1. MgZrAs (P4/nmm, no. 129): r2SCAN colour CIELAB (L*) 71, colour CIELAB (a*) 1, colour CIELAB (b*) -5, colour CIELAB (C*) 5
2. Er2ReB6 (Pbam): r2SCAN colour CIELAB (L*) 70, colour CIELAB (a*) -1, colour CIELAB (b*) -1, colour CIELAB (C*) 1
3. TaPt6Cu5 (Cmmm, no. 65): r2SCAN colour CIELAB (L*) 81, colour CIELAB (a*) -1, colour CIELAB (b*) 0.00, colour CIELAB (C*) 1
4. Rh2BiSb (P-6m2, no. 187): r2SCAN colour CIELAB (L*) 77, colour CIELAB (a*) 1, colour CIELAB (b*) 12, colour CIELAB (C*) 12
5. Pd2ZrGa (Fm-3m, no. 225): r2SCAN colour CIELAB (L*) 69, colour CIELAB (a*) -4, colour CIELAB (b*) 2, colour CIELAB (C*) 4
6. Sr2Pd6Sb3 (P-62m, no. 189): r2SCAN colour CIELAB (L*) 78, colour CIELAB (a*) 1, colour CIELAB (b*) -1, colour CIELAB (C*) 1
7. Ca2AuGe2 (C2/m, no. 12): r2SCAN colour CIELAB (L*) 72, colour CIELAB (a*) 1, colour CIELAB (b*) -5, colour CIELAB (C*) 5
8. TaMo4 (I4/mmm, no. 139): r2SCAN colour CIELAB (L*) 82, colour CIELAB (a*) 0.00, colour CIELAB (b*) 1, colour CIELAB (C*) 2
9. YSc3Rh2 (Pmc21): r2SCAN colour CIELAB (L*) 74, colour CIELAB (a*) 3, colour CIELAB (b*) -1, colour CIELAB (C*) 3
10. Pd3Bi2As (Cmc2_1, no. 36): r2SCAN colour CIELAB (L*) 84, colour CIELAB (a*) -1, colour CIELAB (b*) 3, colour CIELAB (C*) 3
11. Zr2AlGe (P2_1/m, no. 11): r2SCAN colour CIELAB (L*) 74, colour CIELAB (a*) 0.00, colour CIELAB (b*) 1, colour CIELAB (C*) 1
12. Sc2Hf5Zr5 (C2/m): r2SCAN colour CIELAB (L*) 78, colour CIELAB (a*) 2, colour CIELAB (b*) 6, colour CIELAB (C*) 6
13. HfTiRuRh (P4mm): r2SCAN colour CIELAB (L*) 74, colour CIELAB (a*) -1, colour CIELAB (b*) -2, colour CIELAB (C*) 2
14. Ca4In2O (I4_1/amd, no. 141): r2SCAN colour CIELAB (L*) 76, colour CIELAB (a*) 2, colour CIELAB (b*) 2, colour CIELAB (C*) 3
15. YSc3Pd4 (P4/mmm): r2SCAN colour CIELAB (L*) 73, colour CIELAB (a*) 6, colour CIELAB (b*) 24, colour CIELAB (C*) 24
16. TiW7 (Im-3m, no. 229): r2SCAN colour CIELAB (L*) 80, colour CIELAB (a*) 1, colour CIELAB (b*) 4, colour CIELAB (C*) 4
17. Ba2Pd6As3 (P-62m, no. 189): r2SCAN colour CIELAB (L*) 74, colour CIELAB (a*) 4, colour CIELAB (b*) -3, colour CIELAB (C*) 5
18. VPdB (Cmcm, no. 63): r2SCAN colour CIELAB (L*) 83, colour CIELAB (a*) 0.00, colour CIELAB (b*) 4, colour CIELAB (C*) 4
19. inverse Heusler Mn2CoSi: r2SCAN colour CIELAB (L*) 76, colour CIELAB (a*) -3, colour CIELAB (b*) -6, colour CIELAB (C*) 7
20. 3R-CaGe2 (R-3m): r2SCAN colour CIELAB (L*) 74, colour CIELAB (a*) 0.00, colour CIELAB (b*) -6, colour CIELAB (C*) 6
21. CaMgCu (P2_1/c, no. 14): r2SCAN colour CIELAB (L*) 91, colour CIELAB (a*) -2, colour CIELAB (b*) 7, colour CIELAB (C*) 8
22. Ta4CoZn (P4/mcc): r2SCAN colour CIELAB (L*) 79, colour CIELAB (a*) 0.00, colour CIELAB (b*) 5, colour CIELAB (C*) 5
23. Sc2CuIn8 (P4/mmm, no. 123): r2SCAN colour CIELAB (L*) 85, colour CIELAB (a*) 2, colour CIELAB (b*) 1, colour CIELAB (C*) 2
24. ZrIn2Al (P4/mmm): r2SCAN colour CIELAB (L*) 78, colour CIELAB (a*) 1, colour CIELAB (b*) -2, colour CIELAB (C*) 2
25. Sc2Rh (I4/mcm): r2SCAN colour CIELAB (L*) 74, colour CIELAB (a*) 2, colour CIELAB (b*) 7, colour CIELAB (C*) 8
26. CuAgZn (C2/m, no. 12): r2SCAN colour CIELAB (L*) 91, colour CIELAB (a*) 3, colour CIELAB (b*) 25, colour CIELAB (C*) 26
27. La12Ni6Ag (Im-3, no. 204): r2SCAN colour CIELAB (L*) 81, colour CIELAB (a*) 0.00, colour CIELAB (b*) 5, colour CIELAB (C*) 5
28. Sn2Se3 (P-3m1): r2SCAN+rVV10 colour CIELAB (L*) 67, colour CIELAB (a*) -6, colour CIELAB (b*) -2, colour CIELAB (C*) 7
29. α-Ta5Si3 (I4/mcm, no. 140): r2SCAN colour CIELAB (L*) 77, colour CIELAB (a*) 0.00, colour CIELAB (b*) 5, colour CIELAB (C*) 5
30. Ca4Cu3Ge (Pmm2, no. 25): r2SCAN colour CIELAB (L*) 77, colour CIELAB (a*) -2, colour CIELAB (b*) 9, colour CIELAB (C*) 9
31. CuAuAl4 (P4/mmm, no. 123): r2SCAN colour CIELAB (L*) 65, colour CIELAB (a*) 6, colour CIELAB (b*) -21, colour CIELAB (C*) 22
32. HoAu2In (Fm-3m): r2SCAN colour CIELAB (L*) 90, colour CIELAB (a*) -4, colour CIELAB (b*) 17, colour CIELAB (C*) 18